First-principles data

CoIr3Pt4Si4 in I-42m
functional: DFT (LDA)
remark: doubtful: it includes the strain energy of another functional's geometry
mixing energy relative to CoPtSi and IrPtSi in the P4/nmm structure: 6.656 meV atom⁻¹